With r²SCAN+rVV10, we obtain for PbSnTe2 (space group R3m) a ferroelectric switching barrier (upper bound) of 77.9 meV/atom, an upper bound to the double-well depth of the polar distortion of -53.0 meV/atom, an ideal polarisation reversal field (upper limit) of 19.6 MV/cm and a total-energy difference E(nonpolar reference) − E(polar) of -53.0 meV/atom.
With DFT (r2SCAN), we obtain for Y3Ge6N11 (space group P4bm) a ferroelectric switching barrier (upper bound) of 345 meV/atom, an ideal polarisation reversal field (upper limit) of 49.7 MV/cm and a total-energy difference E(nonpolar reference) − E(polar) of 345 meV/atom.
Calculations on C5H8O5 (space group C2) with r²SCAN+rVV10 yield a ferroelectric switching barrier (upper bound) of 387 meV/atom, an ideal polarisation reversal field (upper limit) of 53.7 MV/cm and a total-energy difference E(nonpolar reference) − E(polar) of 387 meV/atom.